CuGaRhS4 (space group P4122) by r2SCAN -> Drude plasma energy ħΩ_p 1.34 eV, Fermi-surface rms average of v_F 1.15 ×10⁵ m/s, λ × ρ_0 32.7 ×10⁻¹⁶ Ω m², ħω_p,min 1.27 eV, maximum plasma frequency 1.38 eV, ρ_0λ along the best axis 31.5 ×10⁻¹⁶ Ω m²
(0001) Co3Nb surface (space group R-3m), 20.5 Å film by PBEsol -> calculated bandgap 0.00 eV
Al2ScN3 (space group P3m1), at 16 GPa by r2SCAN -> volume per atom 10.9 Å³/atom
As2S2Se (space group Pnnm) by r2SCAN -> heat of formation -0.01 eV atom⁻¹
Au2Pd8Ta (space group C2/m) by r2SCAN -> unscreened plasma energy of the conduction electrons 3.40 eV, lowest principal unscreened plasma frequency 2.78 eV, negative of the ratio of the real to the imaginary part of the permittivity at 633 nm 0.34, solar absorptance α_s (opaque) 34 %, luminous transmittance of a 10 nm thick film 17 %, energy width ΔE of the hyperbolic window 0.00 eV
Na3LiNiSeO6 (space group C2) by r2SCAN+U -> mean Bader effective charge Q_B of Na 0.86 e, mean Bader effective charge Q_B of Li 0.90 e, mean Bader effective charge Q_B of Ni 1.29 e, mean Bader effective charge Q_B of Se 2.79 e, mean Bader effective charge Q_B of O -1.26 e
Sn3O4 (space group P21/c), vacancy on the O sublattice, site 4e at 0.23 0.68 0.5 by DD-RSH-CAM (remark: further charges may be stable) -> ε(2+/0) − E_v 1.05 eV, E_c − ε(2+/0) 1.86 eV, acceptor ionization energy (0/-) 2.45 eV, E_c − ε(0/-) 0.46 eV
Rb2In2Te6O16 (space group P-1), Sn atom occupying an In lattice site, site 1a at 0 0 0, in the growth that favours it most by r2SCAN with HSE06 band edges -> formation energy (charge +1, Fermi level at VBM) -2.27 eV, formation energy (charge -1, Fermi level at VBM) 5.07 eV
MgNi2O4 (space group Cmcm), Ge substituting for Ni, 1 in 12 by PBEsol -> substitutional energy -2.60 eV
RhAu3 (space group Pm-3m) by LDA -> volume per atom 15.9 Å³/atom
NiPSe (space group P213) by r2SCAN -> V_zz(Ni) -1.78 ×10²¹ V/m², η of the EFG at Ni 0.00, absolute value of the nuclear quadrupole coupling constant of nickel 6.97 MHz, maximum nickel nuclear quadrupole resonance (NQR) frequency 3.48 MHz, V_zz(P) 7.14 ×10²¹ V/m², η of the EFG at P 0.00
(111) Ir8Rh8Sc6Ge7 surface (space group Fm-3m) by r2SCAN -> surface energy σ 1.80 J/m^2